DFT results

- C2 Ca1 Co1 Ru1 (I-4m2, #119): r2SCAN bulk resistivity times mean free path along the axis where the product is largest 22.4 ×10⁻¹⁶ Ω m²
- Be2 Cl6 Zn1 (C2/c, #15): r2SCAN electron effective mass m* along a direction tilted 6° from the reciprocal axis a* 0.53 m₀, effective electron mass in the b direction 0.70 m₀, electron effective mass at 6° from the c axis 1.7 m₀
- S3 Sb1 Sc1 (P2_1/m, #11): r2SCAN+rVV10 volumetric mass density 3.76 g/cm3, energy above the convex hull of competing phases 48 meV atom⁻¹, cohesion energy 4.45 eV per atom
- As1 Cd1 Na1 (Pnma, #62), Na_i center: r2SCAN with HSE06 band edges charge-state transition level (+/0) referenced to the VBM 0.23 eV, charge-state transition level (+/0) under the CBM 0.00 eV
- Al3 Cu1 Pd2 Y3 (P-62m, #189): r2SCAN average Bader volume per Y atom 15.5 Å3, average Bader volume per Pd atom 27.9 Å3, average Bader volume per Cu atom 24.9 Å3, average Bader volume per Al atom 16.1 Å3
- Fe1 Ir1 Ni1 W1 (I-4m2, #119): r2SCAN bare conduction-electron plasma energy E_p 4.45 eV, minimum Drude plasma frequency over polarization directions 4.02 eV, lowest plasmon energy 15.59 eV, α_s (opaque sample) 39 %, visible light transmittance of a 10 nm film 13 %, hyperbolic spectral bandwidth Δ(ħω) 0.00 eV
- Mo1 Ti2 (Fmmm, #69), at the lattice parameters of V2Mo: r2SCAN mean nearest-neighbour distance 2.544 angstrom, average nearest-neighbor distance at the 14-coordinate Ti site 2.818 angstrom
- Cu1 Ga2 Rh4 Sc1 (P4/mmm, #123): r2SCAN average volume per atom 13.9 Å3/atom
- Mo4As3P (Pm): HSEsol DOS near E_F (about ±0.4 eV) 0.398 states/eV per atom
- La2 Mg1 Y2 (C2/m, #12): r2SCAN first-neighbor distance r(Y–Mg) 3.31 angstrom, first-neighbor distance r(La–Mg) 3.51 angstrom
- Ca1 La2 O6 Pd1 (P2_1/c, #14): r2SCAN r²SCAN energy gap without spin-orbit interaction 2.28 eV
- vertical MoS2/Mo0.75W0.25Se2 heterostructure of monolayers: r2SCAN+rVV10 interfacial binding energy (E_b) 17.5 meV Å⁻², interlayer distance 3.48 angstrom, interface dipole potential step 0.0241 eV